r2SCAN gives Cr3CoAl4 [P4/mmm] (remark: another spin order may be lower) a total magnetic moment of 9.21 μB/formula unit.
r2SCAN gives Ni6WTi [P4/mmm] a total magnetic moment of 1.7 μB/formula unit.
r2SCAN gives YLa2Na [R-3m] a total magnetic moment of 0.00 μB/formula unit.
PBE gives Os3WY2 [P63/mmc] a total magnetic moment of 0.00 μB/formula unit.
r²SCAN+U predicts that CrF2 [P42/mnm] has a total magnetic moment of 4.00 μB/formula unit.
r2SCAN predicts that CaDy3Ni6P6O2 [P4mm] (remark: 4f moments left out) has a total magnetic moment of 0.00 μB/formula unit.
r2SCAN predicts that VTlO3 [P21/c] has a total magnetic moment of 0.00 μB/formula unit.
r2SCAN predicts that Sc2AsSe [R-3m] has a total magnetic moment of 0.00 μB/formula unit.
r2SCAN gives AgMnInF6 [P321] (remark: another spin order may be lower) a total magnetic moment of 5.00 μB/formula unit.
r²SCANh predicts that ZnGe5As2 [P-4m2] has a total magnetic moment of 0.00 μB/formula unit.
HSE06 predicts that WFeB4 [Immm] (remark: another spin order may be lower) has a total magnetic moment of 4.50 μB/formula unit.
r2SCAN gives TiNiSi-type CoMnSi a total magnetic moment of 4.0 μB/formula unit.
r²SCAN+rVV10 gives SnRbCl3 [Pnma] a total magnetic moment of 0.00 μB/formula unit.
HSE06 predicts that Ga2Ru [Fddd] has a total magnetic moment of 0.00 μB/formula unit.
r²SCAN+U predicts that W2Ni2SiO10 [Cc] has a total magnetic moment of 0.00 μB/formula unit.
PBE gives Ni6Ta2B7 [P-3] a total magnetic moment of 0.00 μB/formula unit.